DFT results

compound & space group & method & result \\
\hline
Ba-Sr-Zn compound BaSrZn3 & Cmcm & r2SCAN+rVV10 & partial DOS of Ba 5d states at EF per eV and Ba atom 1.31; partial DOS of Sr 4d states at EF per eV and Sr atom 0.93; partial DOS of Zn 3d states at EF per eV and Zn atom 0.007 \\
Sr-Mg-Ag compound Sr12MgAg5 & Immm & r2SCAN meta-GGA & partial DOS of Sr 4d states at EF per eV and Sr atom 0.77; partial DOS of Ag 4d states at EF per eV and Ag atom 0.021 \\
Pu-Ru compound Pu5Ru3 & I4/mcm & r2SCAN meta-GGA & partial DOS of Pu 6d states at EF per eV and Pu atom 0.40; partial DOS of Pu 5f states at EF per eV and Pu atom 1.61; partial DOS of Ru 4d states at EF per eV and Ru atom 0.66 \\
CrNi5 & Cmmm & r2SCAN meta-GGA & partial DOS of Cr 3d states at EF per eV and Cr atom 1.58; partial DOS of Ni 3d states at EF per eV and Ni atom 0.80 \\
Ca2RhIrSi2 & Ibam & r2SCAN meta-GGA & partial DOS of Ca 3d states at EF per eV and Ca atom 0.50; partial DOS of Rh 4d states at EF per eV and Rh atom 0.24; partial DOS of Ir 5d states at EF per eV and Ir atom 0.27; partial DOS of Si 3p states at EF per eV and Si atom 0.30 \\
Ba-Pt compound Ba5Pt2 & C2/c & r2SCAN meta-GGA & partial DOS of Ba 5d states at EF per eV and Ba atom 0.79; partial DOS of Pt 5d states at EF per eV and Pt atom 0.084 \\
La21Fe8C12Bi7 & Fm-3m & r2SCAN meta-GGA & partial DOS of La 5d states at EF per eV and La atom 0.59; partial DOS of La 4f states at EF per eV and La atom 0.058; partial DOS of Fe 3d states at EF per eV and Fe atom 0.65; partial DOS of C 2p states at EF per eV and C atom 0.12; partial DOS of Bi 6s states at EF per eV and Bi atom 0.004; partial DOS of Bi 6p states at EF per eV and Bi atom 0.066 \\
palladium aluminum antimonide (Pd8Al2Sb) & C2/m & r2SCAN meta-GGA & partial DOS of Pd 4d states at EF per eV and Pd atom 0.27; partial DOS of Al 3p states at EF per eV and Al atom 0.34; partial DOS of Sb 5s states at EF per eV and Sb atom 0.079; partial DOS of Sb 5p states at EF per eV and Sb atom 0.43 \\
Sc-Zr-Ru compound Sc2ZrRu & Imm2 & r2SCAN meta-GGA & partial DOS of Sc 3d states at EF per eV and Sc atom 0.73; partial DOS of Zr 4d states at EF per eV and Zr atom 0.85; partial DOS of Ru 4d states at EF per eV and Ru atom 0.21 \\
W3P & I-42m & r2SCAN meta-GGA & partial DOS of W 5d states at EF per eV and W atom 0.68; partial DOS of P 3p states at EF per eV and P atom 0.074 \\
Sr-Ga compound SrGa4 & I4/mmm & r2SCAN meta-GGA & partial DOS of Sr 4d states at EF per eV and Sr atom 0.13; partial DOS of Ga 4s states at EF per eV and Ga atom 0.032; partial DOS of Ga 4p states at EF per eV and Ga atom 0.15 \\
calcium palladium antimonide (CaPd3Sb) & Imma & r2SCAN meta-GGA & partial DOS of Ca 3d states at EF per eV and Ca atom 0.14; partial DOS of Pd 4d states at EF per eV and Pd atom 0.16; partial DOS of Sb 5s states at EF per eV and Sb atom 0.042; partial DOS of Sb 5p states at EF per eV and Sb atom 0.31 \\
Ca8Al2Bi & Immm & r2SCAN meta-GGA & partial DOS of Ca 3d states at EF per eV and Ca atom 0.46; partial DOS of Al 3p states at EF per eV and Al atom 0.20; partial DOS of Bi 6s states at EF per eV and Bi atom 0.022; partial DOS of Bi 6p states at EF per eV and Bi atom 0.081 \\
lutetium nickel silicide (LuNi2Si2) & I4/mmm & r2SCAN meta-GGA & partial DOS of Lu 5d states at EF per eV and Lu atom 0.66; partial DOS of Lu 4f states at EF per eV and Lu atom 0.004; partial DOS of Ni 3d states at EF per eV and Ni atom 0.72; partial DOS of Si 3p states at EF per eV and Si atom 0.32 \\
Ag-Zn-Ga compound AgZn2Ga8 & P-1 & r2SCAN meta-GGA & partial DOS of Ag 4d states at EF per eV and Ag atom 0.060; partial DOS of Zn 3d states at EF per eV and Zn atom 0.013; partial DOS of Ga 4s states at EF per eV and Ga atom 0.088; partial DOS of Ga 4p states at EF per eV and Ga atom 0.29 \\
Rh8Al & I4/mmm & r2SCAN meta-GGA & partial DOS of Rh 4d states at EF per eV and Rh atom 1.25; partial DOS of Al 3p states at EF per eV and Al atom 0.11 \\
yttrium aluminum germanide (YAlGe) & Cmcm & r2SCAN meta-GGA & partial DOS of Y 4d states at EF per eV and Y atom 0.37; partial DOS of Al 3p states at EF per eV and Al atom 0.090; partial DOS of Ge 4s states at EF per eV and Ge atom 0.017; partial DOS of Ge 4p states at EF per eV and Ge atom 0.22 \\
Fe-Pd-Al compound Fe3Pd6Al & P21/m & r2SCAN meta-GGA & partial DOS of Fe 3d states at EF per eV and Fe atom 0.63; partial DOS of Pd 4d states at EF per eV and Pd atom 0.22; partial DOS of Al 3p states at EF per eV and Al atom 0.29 \\
Y-Bi compound Y3Bi & P42/n & r2SCAN+rVV10 & partial DOS of Y 4d states at EF per eV and Y atom 0.85; partial DOS of Bi 6s states at EF per eV and Bi atom 0.009; partial DOS of Bi 6p states at EF per eV and Bi atom 0.091 \\
barium copper tin phosphide (BaCu4SnP2) & P4/mmm & r2SCAN meta-GGA & partial DOS of Ba 5d states at EF per eV and Ba atom 0.28; partial DOS of Cu 3d states at EF per eV and Cu atom 0.15; partial DOS of Sn 5s states at EF per eV and Sn atom 0.029; partial DOS of Sn 5p states at EF per eV and Sn atom 0.82; partial DOS of P 3p states at EF per eV and P atom 0.41 \\
Ni-Rh-Zn-In compound NiRh4ZnIn2 & P4/mmm & r2SCAN meta-GGA & partial DOS of Ni 3d states at EF per eV and Ni atom 1.19; partial DOS of Rh 4d states at EF per eV and Rh atom 0.41; partial DOS of Zn 3d states at EF per eV and Zn atom 0.007; partial DOS of In 5s states at EF per eV and In atom 0.023; partial DOS of In 5p states at EF per eV and In atom 0.10 \\
Nb4GaSnC2 & P-6m2 & r2SCAN meta-GGA & partial DOS of Nb 4d states at EF per eV and Nb atom 0.69; partial DOS of Ga 4s states at EF per eV and Ga atom 0.026; partial DOS of Ga 4p states at EF per eV and Ga atom 0.16; partial DOS of Sn 5s states at EF per eV and Sn atom 0.096; partial DOS of Sn 5p states at EF per eV and Sn atom 0.22; partial DOS of C 2p states at EF per eV and C atom 0.095 \\
ruthenium tantalum sulfide (RuTa3S8) & Imm2 & r2SCAN+rVV10 & partial DOS of Ru 4d states at EF per eV and Ru atom 0.63; partial DOS of Ta 5d states at EF per eV and Ta atom 0.57; partial DOS of S 3p states at EF per eV and S atom 0.11 \\
Sr2ZnFeO6 & Fm-3m & r2SCAN+U & partial DOS of Sr 4d states at EF per eV and Sr atom 0.034; partial DOS of Zn 3d states at EF per eV and Zn atom 0.17; partial DOS of Fe 3d states at EF per eV and Fe atom 0.026; partial DOS of O 2p states at EF per eV and O atom 0.70 \\
SmScSi & I4/mmm & r2SCAN meta-GGA & partial DOS of Sm 5d states at EF per eV and Sm atom 0.49; partial DOS of Sc 3d states at EF per eV and Sc atom 0.80; partial DOS of Si 3p states at EF per eV and Si atom 0.11 \\
CaPd2GeSi & P4/nmm & r2SCAN meta-GGA & partial DOS of Ca 3d states at EF per eV and Ca atom 0.36; partial DOS of Pd 4d states at EF per eV and Pd atom 0.28; partial DOS of Ge 4s states at EF per eV and Ge atom 0.078; partial DOS of Ge 4p states at EF per eV and Ge atom 0.43; partial DOS of Si 3p states at EF per eV and Si atom 0.58 \\
Ba2PdGaAl6 & R-3m & r2SCAN meta-GGA & partial DOS of Ba 5d states at EF per eV and Ba atom 0.34; partial DOS of Pd 4d states at EF per eV and Pd atom 0.084; partial DOS of Ga 4s states at EF per eV and Ga atom 0.048; partial DOS of Ga 4p states at EF per eV and Ga atom 0.16; partial DOS of Al 3p states at EF per eV and Al atom 0.21 \\
Pd6CuGa5 & P2/m & r2SCAN meta-GGA & partial DOS of Pd 4d states at EF per eV and Pd atom 0.26; partial DOS of Cu 3d states at EF per eV and Cu atom 0.12; partial DOS of Ga 4s states at EF per eV and Ga atom 0.093; partial DOS of Ga 4p states at EF per eV and Ga atom 0.33 \\
Nb-Cu-In compound NbCuIn2 & P4/mmm & r2SCAN meta-GGA & partial DOS of Nb 4d states at EF per eV and Nb atom 0.63; partial DOS of Cu 3d states at EF per eV and Cu atom 0.056; partial DOS of In 5s states at EF per eV and In atom 0.005; partial DOS of In 5p states at EF per eV and In atom 0.084 \\
Ba-Ir-Ag-Sn compound Ba2Ir3AgSn4 & P-4m2 & r2SCAN meta-GGA & partial DOS of Ba 5d states at EF per eV and Ba atom 0.63; partial DOS of Ir 5d states at EF per eV and Ir atom 0.86; partial DOS of Ag 4d states at EF per eV and Ag atom 0.081; partial DOS of Sn 5s states at EF per eV and Sn atom 0.055; partial DOS of Sn 5p states at EF per eV and Sn atom 0.57 \\
W-Co-Pt compound W2CoPt8 & C2/m & r2SCAN meta-GGA & partial DOS of W 5d states at EF per eV and W atom 1.02; partial DOS of Co 3d states at EF per eV and Co atom 0.58; partial DOS of Pt 5d states at EF per eV and Pt atom 0.58 \\
La7Rh4Pd & Cm & r2SCAN meta-GGA & partial DOS of La 5d states at EF per eV and La atom 0.78; partial DOS of La 4f states at EF per eV and La atom 0.074; partial DOS of Rh 4d states at EF per eV and Rh atom 0.14; partial DOS of Pd 4d states at EF per eV and Pd atom 0.059 \\